Computed values

Calculations on electrons in CaCl2 [P42/mnm] with HSE06 with spin–orbit coupling yield a 600 K Seebeck coefficient when doped to 1e+18 carriers per cubic centimeter of -603 μV K⁻¹, a 600 K Seebeck coefficient when doped to 1e+19 carriers per cubic centimeter of -406 μV K⁻¹, a 600 K Seebeck coefficient when doped to 1e+20 carriers per cubic centimeter of -217 μV K⁻¹ and a 600 K Seebeck coefficient when doped to 1e+21 carriers per cubic centimeter of -92 μV K⁻¹. With r2SCAN with spin–orbit coupling, we obtain for p-type carriers in InGeS₃ [P3̄1m] a 600 K Seebeck coefficient when doped to 1e+18 carriers per cubic centimeter of 708 μV K⁻¹, a 600 K Seebeck coefficient when doped to 1e+19 carriers per cubic centimeter of 509 μV K⁻¹, a 600 K Seebeck coefficient when doped to 1e+20 carriers per cubic centimeter of 311 μV K⁻¹ and a 600 K Seebeck coefficient when doped to 1e+21 carriers per cubic centimeter of 118 μV K⁻¹. Calculations on conduction electrons in BaGa₂B₂O₇ [Cmcm] with r2SCAN with spin–orbit coupling yield a 600 K Seebeck coefficient when doped to 1e+18 carriers per cubic centimeter of -478 μV K⁻¹, a 600 K Seebeck coefficient when doped to 1e+19 carriers per cubic centimeter of -284 μV K⁻¹ and a 600 K Seebeck coefficient when doped to 1e+20 carriers per cubic centimeter of -114 μV K⁻¹. Calculations on p-type carriers in NbIrSi [Pnma] with HSE06 with spin–orbit coupling yield a 600 K Seebeck coefficient when doped to 1e+18 carriers per cubic centimeter of -4 μV K⁻¹, a 600 K Seebeck coefficient when doped to 1e+19 carriers per cubic centimeter of -4 μV K⁻¹, a 600 K Seebeck coefficient when doped to 1e+20 carriers per cubic centimeter of -3 μV K⁻¹ and a 600 K Seebeck coefficient when doped to 1e+21 carriers per cubic centimeter of 2 μV K⁻¹. Calculations on electrons in Ba3CaGe2O8 [P-3m1] with r2SCAN with spin–orbit coupling yield a 600 K Seebeck coefficient when doped to 1e+18 carriers per cubic centimeter of -472 μV K⁻¹, a 600 K Seebeck coefficient when doped to 1e+19 carriers per cubic centimeter of -277 μV K⁻¹ and a 600 K Seebeck coefficient when doped to 1e+20 carriers per cubic centimeter of -109 μV K⁻¹. Calculations on conduction electrons in Sr₂AuSb [Fm3̄m] with r2SCAN with spin–orbit coupling (remark: The undoped crystal's own electrons and holes change the coefficient by 10 μV/K or more up to 10¹⁸ per cm³ at 600 K and up to 10¹⁹ at 900 K, and the second set's often at heavier doping and lower temperature too. Those values hang on the gap, and on giving electrons and holes the same relaxation time. r2SCAN usually makes a gap too narrow. HSE06 gives these bands a gap of 0.70 eV) yield a 600 K Seebeck coefficient when doped to 1e+18 carriers per cubic centimeter of -626 μV K⁻¹, a 600 K Seebeck coefficient when doped to 1e+19 carriers per cubic centimeter of -454 μV K⁻¹, a 600 K Seebeck coefficient when doped to 1e+20 carriers per cubic centimeter of -274 μV K⁻¹ and a 600 K Seebeck coefficient when doped to 1e+21 carriers per cubic centimeter of -128 μV K⁻¹. With HSE06 with spin–orbit coupling, we obtain for conduction electrons in AlVO₄ [I4̄] a 600 K Seebeck coefficient when doped to 1e+18 carriers per cubic centimeter of -824 μV K⁻¹, a 600 K Seebeck coefficient when doped to 1e+19 carriers per cubic centimeter of -625 μV K⁻¹, a 600 K Seebeck coefficient when doped to 1e+20 carriers per cubic centimeter of -427 μV K⁻¹ and a 600 K Seebeck coefficient when doped to 1e+21 carriers per cubic centimeter of -229 μV K⁻¹. With r2SCAN with spin–orbit coupling, we obtain for p-type carriers in HgP₂ [Pna2₁] a 600 K Seebeck coefficient when doped to 1e+18 carriers per cubic centimeter of 653 μV K⁻¹, a 600 K Seebeck coefficient when doped to 1e+19 carriers per cubic centimeter of 456 μV K⁻¹, a 600 K Seebeck coefficient when doped to 1e+20 carriers per cubic centimeter of 269 μV K⁻¹ and a 600 K Seebeck coefficient when doped to 1e+21 carriers per cubic centimeter of 127 μV K⁻¹. With HSE06 with spin–orbit coupling, we obtain for p-type carriers in RhNb₃(PO₄)₆ [R3] (remark: The holes are so heavy that they may hop rather than move in bands, which the calculation assumes) a 600 K Seebeck coefficient when doped to 1e+18 carriers per cubic centimeter of 754 μV K⁻¹, a 600 K Seebeck coefficient when doped to 1e+19 carriers per cubic centimeter of 556 μV K⁻¹ and a 600 K Seebeck coefficient when doped to 1e+20 carriers per cubic centimeter of 357 μV K⁻¹. With r2SCAN with spin–orbit coupling, we obtain for holes in K(HF)(H2PO4) [P21/c] (remark: The holes are so heavy that they may hop rather than move in bands, which the calculation assumes) a 600 K Seebeck coefficient when doped to 1e+18 carriers per cubic centimeter of 781 μV K⁻¹, a 600 K Seebeck coefficient when doped to 1e+19 carriers per cubic centimeter of 583 μV K⁻¹, a 600 K Seebeck coefficient when doped to 1e+20 carriers per cubic centimeter of 384 μV K⁻¹ and a 600 K Seebeck coefficient when doped to 1e+21 carriers per cubic centimeter of 185 μV K⁻¹. With HSE06 with spin–orbit coupling, we obtain for conduction electrons in ordered HgTe₀.₅Se₀.₂₅S₀.₂₅ [I4̄2m] a 600 K Seebeck coefficient when doped to 1e+18 carriers per cubic centimeter of -64 μV K⁻¹ and a 600 K Seebeck coefficient when doped to 1e+19 carriers per cubic centimeter of -91 μV K⁻¹. Calculations on p-type carriers in MnP-type RhSi with r2SCAN with spin–orbit coupling (remark: The undoped crystal's own electrons and holes change the coefficient by 10 μV/K or more up to 10²¹ per cm³ at 300 K, up to 10²¹ at 600 K and up to 10²¹ at 900 K, and the second set's often at heavier doping and lower temperature too. Those values, of which some even have their sign reversed, hang on the overlap, and on giving electrons and holes the same relaxation time. HSE06 gives these bands no gap) yield a 600 K Seebeck coefficient when doped to 1e+18 carriers per cubic centimeter of -20 μV K⁻¹, a 600 K Seebeck coefficient when doped to 1e+19 carriers per cubic centimeter of -20 μV K⁻¹, a 600 K Seebeck coefficient when doped to 1e+20 carriers per cubic centimeter of -19 μV K⁻¹ and a 600 K Seebeck coefficient when doped to 1e+21 carriers per cubic centimeter of -12 μV K⁻¹. Calculations on p-type carriers in NaBS₂O₈ [P2/c] with HSE06 with spin–orbit coupling (remark: The holes are so heavy that they may hop rather than move in bands, which the calculation assumes) yield a 600 K Seebeck coefficient when doped to 1e+18 carriers per cubic centimeter of 757 μV K⁻¹, a 600 K Seebeck coefficient when doped to 1e+19 carriers per cubic centimeter of 558 μV K⁻¹, a 600 K Seebeck coefficient when doped to 1e+20 carriers per cubic centimeter of 361 μV K⁻¹ and a 600 K Seebeck coefficient when doped to 1e+21 carriers per cubic centimeter of 171 μV K⁻¹. With r2SCAN with spin–orbit coupling, we obtain for holes in Ba4Nb2TeO12 [R3m] (remark: The holes are so heavy that they may hop rather than move in bands, which the calculation assumes) a 600 K Seebeck coefficient when doped to 1e+18 carriers per cubic centimeter of 830 μV K⁻¹, a 600 K Seebeck coefficient when doped to 1e+19 carriers per cubic centimeter of 632 μV K⁻¹, a 600 K Seebeck coefficient when doped to 1e+20 carriers per cubic centimeter of 433 μV K⁻¹ and a 600 K Seebeck coefficient when doped to 1e+21 carriers per cubic centimeter of 231 μV K⁻¹. With r2SCAN with spin–orbit coupling, we obtain for conduction electrons in y-Y₂Si₂O₇ a 600 K Seebeck coefficient when doped to 1e+18 carriers per cubic centimeter of -493 μV K⁻¹, a 600 K Seebeck coefficient when doped to 1e+19 carriers per cubic centimeter of -297 μV K⁻¹, a 600 K Seebeck coefficient when doped to 1e+20 carriers per cubic centimeter of -123 μV K⁻¹ and a 600 K Seebeck coefficient when doped to 1e+21 carriers per cubic centimeter of -46 μV K⁻¹. With r2SCAN with spin–orbit coupling, we obtain for conduction electrons in AlNbO₄ [C2/m] a 600 K Seebeck coefficient when doped to 1e+18 carriers per cubic centimeter of -703 μV K⁻¹, a 600 K Seebeck coefficient when doped to 1e+19 carriers per cubic centimeter of -505 μV K⁻¹, a 600 K Seebeck coefficient when doped to 1e+20 carriers per cubic centimeter of -310 μV K⁻¹ and a 600 K Seebeck coefficient when doped to 1e+21 carriers per cubic centimeter of -137 μV K⁻¹. With r2SCAN with spin–orbit coupling, we obtain for conduction electrons in diopside (CaMgSi₂O₆) a 600 K Seebeck coefficient when doped to 1e+18 carriers per cubic centimeter of -483 μV K⁻¹, a 600 K Seebeck coefficient when doped to 1e+19 carriers per cubic centimeter of -288 μV K⁻¹ and a 600 K Seebeck coefficient when doped to 1e+20 carriers per cubic centimeter of -116 μV K⁻¹. Calculations on conduction electrons in C₁₀H₁₆Ag₂I₄N₄ [P1̄] with HSE06 with spin–orbit coupling yield a 600 K Seebeck coefficient when doped to 1e+18 carriers per cubic centimeter of -672 μV K⁻¹, a 600 K Seebeck coefficient when doped to 1e+19 carriers per cubic centimeter of -474 μV K⁻¹, a 600 K Seebeck coefficient when doped to 1e+20 carriers per cubic centimeter of -278 μV K⁻¹ and a 600 K Seebeck coefficient when doped to 1e+21 carriers per cubic centimeter of -91 μV K⁻¹. Calculations on p-type carriers in C₁₀H₆CaN₄O₄ [I4₁/amd] with r2SCAN with spin–orbit coupling (remark: The holes are so heavy that they may hop rather than move in bands, which the calculation assumes) yield a 600 K Seebeck coefficient when doped to 1e+18 carriers per cubic centimeter of 796 μV K⁻¹, a 600 K Seebeck coefficient when doped to 1e+19 carriers per cubic centimeter of 598 μV K⁻¹, a 600 K Seebeck coefficient when doped to 1e+20 carriers per cubic centimeter of 399 μV K⁻¹ and a 600 K Seebeck coefficient when doped to 1e+21 carriers per cubic centimeter of 196 μV K⁻¹. With HSE06 with spin–orbit coupling, we obtain for p-type carriers in Cd₂UO₅ [C2/c] a 600 K Seebeck coefficient when doped to 1e+18 carriers per cubic centimeter of 747 μV K⁻¹, a 600 K Seebeck coefficient when doped to 1e+19 carriers per cubic centimeter of 549 μV K⁻¹, a 600 K Seebeck coefficient when doped to 1e+20 carriers per cubic centimeter of 351 μV K⁻¹ and a 600 K Seebeck coefficient when doped to 1e+21 carriers per cubic centimeter of 152 μV K⁻¹. With HSE06 with spin–orbit coupling, we obtain for conduction electrons in Cu₂HgGeSe₂S₂ [C2] a 600 K Seebeck coefficient when doped to 1e+18 carriers per cubic centimeter of -306 μV K⁻¹, a 600 K Seebeck coefficient when doped to 1e+19 carriers per cubic centimeter of -135 μV K⁻¹ and a 600 K Seebeck coefficient when doped to 1e+20 carriers per cubic centimeter of -68 μV K⁻¹. With r2SCAN with spin–orbit coupling, we obtain for p-type carriers in Ba₃TeS₂ [P3̄m1] a 600 K Seebeck coefficient when doped to 1e+18 carriers per cubic centimeter of 579 μV K⁻¹, a 600 K Seebeck coefficient when doped to 1e+19 carriers per cubic centimeter of 382 μV K⁻¹, a 600 K Seebeck coefficient when doped to 1e+20 carriers per cubic centimeter of 195 μV K⁻¹ and a 600 K Seebeck coefficient when doped to 1e+21 carriers per cubic centimeter of 80 μV K⁻¹. Calculations on conduction electrons in Zn₃P₂S₈ [P4̄n2] with r2SCAN with spin–orbit coupling yield a 600 K Seebeck coefficient when doped to 1e+18 carriers per cubic centimeter of -615 μV K⁻¹, a 600 K Seebeck coefficient when doped to 1e+19 carriers per cubic centimeter of -418 μV K⁻¹, a 600 K Seebeck coefficient when doped to 1e+20 carriers per cubic centimeter of -224 μV K⁻¹ and a 600 K Seebeck coefficient when doped to 1e+21 carriers per cubic centimeter of -67 μV K⁻¹. Calculations on p-type carriers in BiSc(BO₃)₂ [R3̄] with HSE06 with spin–orbit coupling yield a 600 K Seebeck coefficient when doped to 1e+18 carriers per cubic centimeter of 797 μV K⁻¹, a 600 K Seebeck coefficient when doped to 1e+19 carriers per cubic centimeter of 599 μV K⁻¹, a 600 K Seebeck coefficient when doped to 1e+20 carriers per cubic centimeter of 401 μV K⁻¹ and a 600 K Seebeck coefficient when doped to 1e+21 carriers per cubic centimeter of 205 μV K⁻¹.